tetragonal manganous sulfide (#119); PBEsol+SOC; total spin moment 0.00 μB per formula unit
tetragonal Eu-Pb-Bi compound EuPb2Bi (#123); r2SCAN+rVV10; total spin moment 0.00 μB per formula unit
LaSi2 (P6/mmm); r²SCAN; total spin moment 0.00 μB per formula unit
ZrIr (Pnma); GGA-PBEsol; total spin moment 0.00 μB per formula unit
HfNiBe (Pnma); r²SCAN; total spin moment 0.00 μB per formula unit
tetragonal Mn-Ga-Al compound MnGaAl (#131); GGA-PBEsol (remark: other calculations of this phase find no net moment); total spin moment 1.26 μB per formula unit
rhombohedral (AsBr3)(BrCl)3 (#146); rev-vdW-DF2; total spin moment 0.00 μB per formula unit
Hf2FeCo3Ni3 (P1); OFR2 (remark: another spin order may be lower); total spin moment 6.16 μB per formula unit
Y4PtCu3 (Pmm2); LDA; total spin moment 0.00 μB per formula unit
ZrIrCu (Imma); r²SCAN; total spin moment 0.00 μB per formula unit
Rb5Pd2Cl9 (C2/m); r²SCAN; total spin moment 0.00 μB per formula unit
Ni(SH)2 (R-3); r²SCAN; total spin moment 0.00 μB per formula unit
monoclinic K2Cu9S6 (potassium copper sulfide) (#5); r²SCAN; total spin moment 0.00 μB per formula unit
monoclinic MnTa2Se2S4 (#9); r2SCAN+rVV10; total spin moment 0.04 μB per formula unit
Cu3(BO3)2 (P-62m); r2SCAN+U (remark: the magnetic order is undecided); total spin moment 1.00 μB per formula unit
orthorhombic Ni-Au-In-Sn compound Ni3Au3InSn (#25); AM05 (remark: another spin order may be lower); total spin moment 0.55 μB per formula unit
Na16Hg3Te8 (P4/mmm); r2SCAN+rVV10; total spin moment 0.00 μB per formula unit
cubic Lu-Sc-Ni compound LuScNi4 (#216); r²SCAN; total spin moment 0.00 μB per formula unit
KMnF3 (I4/mcm); HSE (remark: not the ground state); total spin moment 5.0 μB per formula unit
AuIn7Ga24P32 (P-42m); r2SCANh; total spin moment 0.00 μB per formula unit
hexagonal La15FeGe9 (lanthanum iron germanide) (#186); r²SCAN; total spin moment 1.30 μB per formula unit
monoclinic Ba2CdPuO6 (barium cadmium plutonium oxide) (#14); r²SCAN; total spin moment 0.00 μB per formula unit
cubic Cr-Mn-Ga compound CrMn2Ga (#225); r²SCAN (remark: doubtful: the run may have ended in a false, metastable or unconverged electronic or spin state); total spin moment 11.48 μB per formula unit
D019 Ti3In; GGA-PBEsol; total spin moment 0.00 μB per formula unit